Q: What does r2SCAN+D3(BJ) give for D022 niobium trialuminide [I4/mmm] (-0.8% biaxial strain in the (110) plane)?
A: The volume per atom is 15.3 Å^3/atom.

Q: What does r2SCAN with HSE06 band edges give for a Li atom occupying a Mg lattice site in orthorhombic magnesium ditantalate [Pbcn] (remark: further charges may be stable)?
A: The ε(0/−1) − E<sub>v</sub> is 0.89 eV and the E<sub>c</sub> − ε(0/−1) is 4.87 eV.

Q: What does r2SCAN meta-GGA give for the (100) face of orthorhombic BiScO<sub>4</sub> [Cmmm] (terminated by O over BiScO<sub>2</sub>)?
A: The shift of the outer O atoms toward the vacuum, relative to the slab midplane is -0.05 Å.

Task: estimate the r2SCAN meta-GGA result for monoclinic Co<sub>2</sub>Rh [Cm].
Answer: volume per atom 12.0 Å^3/atom

Q: What does r2SCAN meta-GGA give for trigonal Sr<sub>3</sub>InTi<sub>2</sub>O<sub>9</sub> [P-3m1]?
A: The formation energy from the elements is -2.96 eV per atom.

Task: estimate the r2SCAN meta-GGA result for orthorhombic VCoNiRh [Pmmm].
Answer: elastic tensor component C<sub>11</sub> 287 GPa, elastic tensor component C<sub>12</sub> 164 GPa, elastic tensor component C<sub>13</sub> 165 GPa, elastic tensor component C<sub>22</sub> 364 GPa, elastic tensor component C<sub>23</sub> 152 GPa and elastic tensor component C<sub>33</sub> 337 GPa

Task: estimate the r2SCAN+rVV10 result for non-crystalline silicon-hydrogen (87.5 at.% Si and 12.5 at.% H, ρ = 2.4 g/cm³) (remark: a learned potential made the glass).
Answer: minimum thermal conductivity at 300 K (Cahill-Pohl model) 1.1 W/m-K, high-temperature amorphous limit of thermal conductivity (Cahill–Pohl) 1.4 W/m-K, longitudinal sound velocity 7.74 km/s and shear wave speed 4.30 km/s

Task: estimate the r2SCAN+rVV10 result for tetragonal CuGaBr<sub>4</sub> [P-42c].
Answer: conduction-band effective mass parallel to the ab plane 0.42 m₀ and electron m* (∥ c) 0.45 m₀

Task: estimate the SevenNet-l3i5 (machine-learned potential) result for cubic ZrCo<sub>3</sub> [Pm-3m].
Answer: formation energy from the elements -0.22 eV per atom

Task: estimate the r2SCAN meta-GGA result for tetragonal Ba<sub>2</sub>Au<sub>4</sub>ZnSn<sub>3</sub> [P-4m2].
Answer: nearest-neighbour bond length d(Au–Sn) 2.73 Å, nearest-neighbour bond length d(Au–Zn) 2.73 Å and nearest-neighbour bond length d(Ba–Au) 3.63 Å

Q: What does r2SCAN meta-GGA give for Sc4IrBi2 [I4/mcm, tetragonal]?
A: The Drude plasma energy ħΩ_p is 1.14 eV, the rms Fermi velocity ⟨v_F²⟩^(1/2) is 1.92 ×10⁵ m/s, the ρλ is 80.0 ×10⁻¹⁶ Ω m², the lowest free-carrier plasma energy is 1.09 eV, the ħω_p (max) is 1.23 eV and the product of bulk resistivity and mean free path (ρ<sub>0λ</sub>) along the optimal axis is 63.7 ×10⁻¹⁶ Ω m².

Q: What does r2SCAN meta-GGA give for the (110) face of cubic triiron aluminide [Fm-3m]?
A: The E<sub>vac</sub> − E<sub>F</sub> is 4.75 eV.